Calculated properties

BaCuScTe$_{3}$ (Cmcm)
functional: r2SCAN meta-GGA
slope of E$_{g}$(T) at 300 K from lattice expansion alone: 0.19 meV/K
lattice expansion contribution to the zero-point renormalization of the band gap: 15 meV
lattice-expansion term of the band-gap renormalisation at 300 K: 65 meV

Ca$_{2}$SnO$_{4}$ (Pbam)
functional: r2SCAN meta-GGA
constant-volume temperature coefficient of the bandgap at 300 K: -0.69 meV/K
electron-phonon zero-point renormalization of the band gap (fixed lattice): -456 meV
electron-phonon renormalization of the band gap at 300 K (fixed lattice): -560 meV

FeSi-type RuSi (P2$_{1}$3)
functional: r2SCAN meta-GGA
bandgap temperature coefficient dE_g/dT at 300 K: -0.25 meV/K
band gap ZPR: -72 meV
total bandgap shift (zero-point + thermal) at 300 K: -120 meV
ΔE$_{g}$ (0 K → 300 K): -48 meV
average electronic permittivity ε$_{el}$: 34.50

BaAg2SnS4 (I222)
functional: r2SCAN meta-GGA
constant-volume temperature coefficient of the bandgap at 300 K: -0.31 meV/K
electron-phonon zero-point renormalization of the band gap (fixed lattice): -96 meV
electron-phonon renormalization of the band gap at 300 K (fixed lattice): -154 meV

Mg3WN4 (Pmn21)
functional: r2SCAN meta-GGA
bandgap temperature coefficient dE_g/dT at 300 K: -0.66 meV/K
band gap ZPR: -460 meV
total bandgap shift (zero-point + thermal) at 300 K: -572 meV
ΔE$_{g}$ (0 K → 300 K): -112 meV
average electronic permittivity ε$_{el}$: 4.60

BeGeAs2 (I-42d)
functional: r2SCAN meta-GGA
slope of E$_{g}$(T) at 300 K from lattice expansion alone: 0.02 meV/K
lattice expansion contribution to the zero-point renormalization of the band gap: 9 meV
lattice-expansion term of the band-gap renormalisation at 300 K: 13 meV

BeCdGe$_{2}$As$_{4}$ (I$\bar{4}$)
functional: r2SCAN meta-GGA
slope of E$_{g}$(T) at 300 K from lattice expansion alone: -0.04 meV/K
lattice expansion contribution to the zero-point renormalization of the band gap: -8 meV
lattice-expansion term of the band-gap renormalisation at 300 K: -14 meV